[r2SCAN+rVV10] barium oxide (BaO) [P6_3/mmc], (0001) surface, BaO-terminated, with BaO beneath, from the bulk band edges: surface ionization energy = 3.1 eV [observed: BaO (Fm-3m): surface ionisation energy 5 eV (photoemission threshold)]
[HSE06 hybrid DFT] rubidium lanthanum fluoride (RbLaF4) [Pnma], (101) surface, Rb-terminated, with F and F beneath, from the bulk band edges: surface ionization energy = 8.4 eV
[HSE06 hybrid DFT] Cu2GeTeS2 [Imm2], (010) surface, ending in Cu over S, from the bulk band edges: surface ionization energy = 5.1 eV
[r2SCAN+rVV10] (01-1) C14H6K2O18Tb2 surface [P-1], terminated by H (out of HO), with half a layer of H, K, O, O (out of HO) and H beneath, from the bulk band edges (remark: 4f levels left out): surface ionization energy = 6.0 eV
[HSE06 hybrid DFT] (010) Cs2Al2As2O7 surface [Imm2], terminated by half a layer of Cs2O, with AlO beneath, from the bulk band edges: surface ionization energy = 5.0 eV
[HSE06 hybrid DFT] (001) ordered Mg0.875Cd0.0625Zn0.0625O surface [Pmmm], Mg2CdZnO4-terminated, with Mg4O4 beneath, from the bulk band edges: surface ionization energy = 4.4 eV
[r2SCAN+rVV10] thallium hafnium selenide (Tl2HfSe3) [P2_1/m], (100) surface, Tl-terminated, with Se beneath, from the bulk band edges: surface ionization energy = 3.8 eV
[r2SCAN meta-GGA] (110) double perovskite Ba2MgTeO6 surface, terminated by 2 O, with Ba2MgTeO2 beneath, from the bulk band edges: surface ionization energy = 6.5 eV
[HSE06 hybrid DFT] (001) ordered SrTe0.2Se0.8 surface [I4/m], Sr5TeSe4-terminated, with Sr5TeSe4 beneath, from the bulk band edges: surface ionization energy = 5.0 eV
[HSE06 hybrid DFT] In2GeSe4 [C2/m], (201) surface, ending in Se over Se and In, from the bulk band edges: surface ionization energy = 5.1 eV
[r2SCAN+rVV10] (100) β-TeO2 surface, terminated by half a layer of Te, with half a layer of O, half a layer of O, half a layer of O, half a layer of O, half a layer of Te and Te beneath, from the bulk band edges: surface ionization energy = 5.5 eV
[r2SCAN+rVV10] (100) SrBiS2F surface [P4/nmm], SrBiS2F-terminated, with SrBiS2F beneath, from the bulk band edges: surface ionization energy = 4.9 eV